Calculated properties

Q: What does r2SCAN give for CuGe13Si17P (Pm)?
A: The main component V$_{zz}$ of the EFG tensor at Cu is -6.88 ×10²¹ V/m², the asymmetry parameter η of the Cu EFG tensor is 0.61, the magnitude of e²qQ/h at the Cu site is 36.6 MHz, the max. NQR freq. (Cu) is 19.4 MHz, the main component V$_{zz}$ of the EFG tensor at P is -7.07 ×10²¹ V/m² and the asymmetry parameter η of the P EFG tensor is 0.31.

Task: estimate the r2SCAN result for Sc$_{4}$C$_{2}$O (R$\bar{3}$m).
Answer: ⟨V$_{Bader}$⟩(Sc) 13.2 Å³, ⟨V$_{Bader}$⟩(C) 17.6 Å³ and ⟨V$_{Bader}$⟩(O) 13.6 Å³

Task: estimate the HSE06 result for GaPdCoTi (I$\bar{4}$m2) (under an applied pressure of 4 GPa).
Answer: minimum optical phonon frequency ω$_{min}$ at the Γ point (imaginary modes negative) 149.4 cm-1

Q: What does HSE06 give for FeMgRbCsH$_{6}$ (P3m1)?
A: The elastic constant C$_{33}$ is 113.0 GPa, the elastic constant C$_{44}$ is 7.38 GPa, the ν$_{H}$ is 0.248, the speed of sound (longitudinal, polycrystalline) is 3.568 km/s, the S-wave velocity of the polycrystalline material is 2.066 km/s and the Θ$_{D}$ (elastic) is 272.0 K.

Q: What does r2SCAN give for HfCu4Zn5 (P4/mmm)?
A: The hyperbolic window width is 0.00 eV and the average interband contribution to Im(ε) in the 800–2500 nm range is 45.

Q: What does r2SCAN give for RuMgSc (Cmcm)?
A: The magnitude of e²qQ/h at the Mg site is 4.46 MHz, the max. NQR freq. (Mg) is 1.19 MHz, the main component V$_{zz}$ of the EFG tensor at Ru is 5.64 ×10²¹ V/m², the asymmetry parameter η of the Ru EFG tensor is 0.46, the magnitude of e²qQ/h at the Ru site is 62.7 MHz and the max. NQR freq. (Ru) is 18.1 MHz.

Q: What does r2SCAN give for PtSr$_{3}$KO$_{6}$ (R$\bar{3}$c)?
A: The Sr 4d projected DOS at the Fermi level (states/eV per Sr atom) is 0.052, the Pt 5d projected DOS at the Fermi level (states/eV per Pt atom) is 1.35 and the O 2p projected DOS at the Fermi level (states/eV per O atom) is 0.41.

Q: What does r2SCAN+SOC give for TiCr$_{2}$Te$_{4}$ (C2/m)?
A: The magnetic anisotropy constant K is 0.71 MJ/m³, the E$_{MCA}$ is 0.26 meV per magnetic atom, the magnetic anisotropy field H$_{K}$ is 3.4 T, the hardness parameter κ is 1.77, the theoretical (BH)_max is 57 kJ/m³ and the spin magnetization is 0.53 T.

Q: What does r2SCAN+SOC give for electrons in Cu2HfSe3 (C2/m) (remark: The undoped crystal's own electrons and holes change the coefficient by 10 μV/K or more up to 10¹⁸ per cm³ at 600 K and up to 10¹⁹ at 900 K, and the second set's often at heavier doping and lower temperature too. Those values hang on the gap, and on giving electrons and holes the same relaxation time. r2SCAN usually makes a gap too narrow)?
A: The Seebeck coefficient α for a doping density of 1e+18/cm³ at 900 K is -237 uV/K, the Seebeck coefficient α for a doping density of 1e+19/cm³ at 900 K is -406 uV/K, the Seebeck coefficient α for a doping density of 1e+20/cm³ at 900 K is -251 uV/K and the Seebeck coefficient α for a doping density of 1e+21/cm³ at 900 K is -73 uV/K.

Task: estimate the r2SCAN result for Al2CO (I-42d) (at 600 K).
Answer: phonon frequency below which 50% of the heat is carried for a grain size of 100 nm 194 cm-1 and phonon frequency below which 90% of the heat is carried for a grain size of 100 nm 358 cm-1

Task: estimate the r2SCAN result for Ru$_{10}$Nb$_{5}$TiB$_{4}$ (P4/m).
Answer: average partial charge on titanium by Bader partitioning 1.44 e, average partial charge on niobium by Bader partitioning 1.34 e, average partial charge on ruthenium by Bader partitioning -0.70 e and average partial charge on boron by Bader partitioning -0.27 e

Q: What does r2SCAN give for NiCrP$_{2}$ (Pmc2$_{1}$)?
A: The elastic constant C$_{11}$ is 202 GPa, the elastic constant C$_{12}$ is 81.2 GPa, the elastic constant C$_{13}$ is 74.9 GPa, the elastic constant C$_{22}$ is 284 GPa, the elastic constant C$_{23}$ is 96.8 GPa and the elastic constant C$_{33}$ is 324 GPa.